formula & space group & method & wavenumber ν̃ of the most intense IR line [1/cm] & intensity of the strongest IR band [km/mol] & total IR intensity [km/mol] & highest infrared-active longitudinal optical mode frequency [1/cm] \\
\hline
Sc6TeO12 & R-3 & r2SCAN meta-GGA & 370 & 3438 & 19441 & 767 \\
PZT 75/25 & Cm & r2SCAN meta-GGA & 265 & 2504 & 28512 & 779 \\
Al$_4$(P$_2$S$_6$)$_3$ & C2 & r²SCAN+rVV10 and r²SCAN & 283 & 1224 & 11474 & 638 \\
zinc orthovanadate & C2/c & r2SCAN meta-GGA & 731 & 2502 & 9876 & 987 \\
ZnBeSe$_2$ & Cm & r2SCAN meta-GGA & 416 & 397 & 1383 & 542 \\
tin(II) iodide & C2/m & r²SCAN+rVV10 and r²SCAN & 69 & 186 & 654 & 142 \\
SrNi2O4 & P21/m & r²SCAN+U and HSE06 & 619 & 534 & 3337 & 682 \\
Tb$_2$CuGe$_4$O$_{12}$ & P$\bar{1}$ & r²SCAN and HSE06 & 758 & 2074 & 12158 & 902 \\
α-triphosphorus pentanitride & C2/c & r2SCAN meta-GGA & 1406 & 1895 & 14210 & 1537 \\
CsTmCdTe3 & Cmcm & r²SCAN+rVV10 and r²SCAN & 96 & 241 & 700 & 177 \\
SrBiO$_2$Br & Cmcm & r2SCAN meta-GGA & 310 & 1348 & 2804 & 583 \\
Ba2Lu2O5 & P4/mmm & r2SCAN meta-GGA & 232 & 2498 & 6776 & 767 \\
orthorhombic cesium lead chloride & Pnma & r²SCAN+rVV10 and r²SCAN & 111 & 289 & 1308 & 221 \\
In$_3$GaN$_4$ & Cm & r2SCAN meta-GGA & 466 & 2652 & 7911 & 636 \\
SnO & P212121 & r2SCAN meta-GGA & 438 & 521 & 2015 & 612 \\
yttrium sesquichloride & C2/m & r²SCAN+rVV10 and r²SCAN & 189 & 157 & 795 & 269 \\